According to r2SCAN, triclinic Ca2HgTeO6 in P-1, #2 has a volume of 13.6 Å³/atom.
At the r²SCAN+rVV10 level, tetragonal FeOCl·4H2O in P4/m, #83 shows a volume of 10.2 Å³/atom.